According to r2SCAN+rVV10, Fm-3m BaTe(100) on Ibam Ba2ZnSb2(010) has a work of separation of 0.760 J/m², a shortest distance across of 3.45 Å and an interface dipole of 0.303 eV.
At the r2SCAN+rVV10 level, P6₃mc AlN(0001)B on a P3̄m1 SrMg₂N₂(0001) substrate, coincidence cell 2 shows a work of separation of 3.56 J/m², a shortest distance across of 1.89 Å and an interface dipole of 5.25 eV.
According to r2SCAN+rVV10, Fm-3m SrO(100) on P4/nmm SnO(001) has a work of separation of 0.342 J/m², a shortest distance across of 3.63 Å and an interface dipole of -0.0943 eV.
At the r2SCAN+rVV10 level, Imma BaAg₂(011) on an I4/mcm CuAl₂(101) substrate shows a work of separation of 1.54 J/m², a shortest distance across of 2.59 Å and a contact potential of -2.31 eV.
According to r2SCAN+rVV10, Fm3̄m Ar(110) on a F4̄3m CdTe(110) substrate has a work of separation of 0.09 J/m², a shortest distance across of 3.35 Å and an interface dipole of -0.24 eV.
According to r2SCAN+rVV10, TiN(001)/tetragonal zirconia-structured HfO₂(101) (remark: this method failed a lab check: a work of adhesion's change between two substrates) has a work of separation of 1.61 J/m², a work of adhesion (at most twice the metal's surface energy) of 1.61 J/m² and a contact angle of 95.5 degrees.
At the r2SCAN+rVV10 level, P6₃/mmc Re(0001) on a Fm3̄m PbF₂(111) substrate (remark: this method failed a lab check: work of separation) shows a work of separation of 0.839 J/m².
At the r2SCAN+rVV10 level, P6₃/mmc GaSe(0001) on an I4̄2d CuGaS₂(101) substrate shows a work of separation of 0.222 J/m², a shortest distance across of 3.26 Å and an interface dipole of -0.121 eV.
At the r2SCAN+rVV10 level, F4̄3m GaAs(100) on a P4₂/nmc HfO₂(001) substrate shows a work of separation of 0.490 J/m², a shortest distance across of 1.99 Å and an interface dipole of 0.340 eV.
At the r2SCAN+rVV10 level, Fm-3m KH(100) on F-43m ZnSe(100) shows a work of separation of 0.79 J/m², a shortest distance across of 1.69 Å and an interface dipole of -2.57 eV.
At the r2SCAN+rVV10 level, Fm-3m RbH(100) on R-3m LaCuO2(01-12) shows a work of separation of 0.39 J/m², a shortest distance across of 2.74 Å and an interface dipole of -1.27 eV.
According to r2SCAN+rVV10, P3̄m1 La₂O₂S(0001) on a P3̄m1 CaMg₂N₂(101̄1) substrate, coincidence cell 3 has a work of separation of 0.986 J/m², a shortest distance across of 1.97 Å and an interface dipole of -0.0265 eV.
At the r2SCAN+rVV10 level, R3m InSe(0001) on a P3̄m1 Mg₃Sb₂(011̄1) substrate, coincidence cell 4 shows a work of separation of 0.138 J/m², a shortest distance across of 3.52 Å and an interface dipole of 0.124 eV.
At the r2SCAN+rVV10 level, P3₁21 Te(101̄0) on a Fddd Sc₂Se₃(111) substrate shows a work of separation of 0.276 J/m², a shortest distance across of 3.08 Å and an interface dipole of -0.669 eV.
At the r2SCAN+rVV10 level, P3₁21 BeF₂(101̄0) on a P4₂/mnm MnF₂(100) substrate shows a work of separation of 1.27 J/m², a shortest distance across of 1.56 Å and an interface dipole of 1.30 eV.
At the r2SCAN+rVV10 level, P6/mmm TaB₂(101̄1) on a Pm3̄n Nb₃Au(110) substrate shows a work of separation of 4.22 J/m², a shortest distance across of 2.17 Å and a contact potential of 0.401 eV.
According to r2SCAN+rVV10, R3c LiNbO₃(112̄0) on a P4₂/mnm GeO₂(100) substrate has a work of separation of 2.38 J/m², a shortest distance across of 1.86 Å and an interface dipole of -2.19 eV.
At the r2SCAN+rVV10 level, C2/c YNbO4(010) on P63/mmc BN(0001) shows a work of separation of 0.30 J/m², a shortest distance across of 2.92 Å and an interface dipole of 0.09 eV.
According to r2SCAN+rVV10, I4/mmm TiAl₃(001) on a Fm3̄m TiC(100) substrate, coincidence cell 2 has a work of separation of 2.98 J/m², a shortest distance across of 2.06 Å and a contact potential of -0.396 eV.
At the r2SCAN+rVV10 level, Pmc2₁ AlInN₂(100) [wurtzite (11-20)] on a Pca2₁ Bi₂MoO₆(110) substrate shows a work of separation of 1.53 J/m², a shortest distance across of 1.79 Å and an interface dipole of 0.40 eV.
According to r2SCAN+rVV10, R-3m KNdS2(0001) on Pmn21 Ag3PS4(010) has a work of separation of 0.21 J/m², a shortest distance across of 3.16 Å and an interface dipole of -1.08 eV.
According to r2SCAN+rVV10, I4₁md TaAs(101) on a Cmcm BaPd(010) substrate has a work of separation of 1.57 J/m², a shortest distance across of 2.53 Å and a contact potential of 3.33 eV.
According to r2SCAN+rVV10, P63mc GaN(10-10) on P63/mmc GaS(0001) has a work of separation of 0.367 J/m², a shortest distance across of 3.20 Å and an interface dipole of 0.255 eV.
At the r2SCAN+rVV10 level, Fm3̄m PtSn₂(111) on a F4̄3m GaAs(110) substrate, coincidence cell 3 (remark: this method failed a lab check: work of separation) shows a work of separation of 0.787 J/m².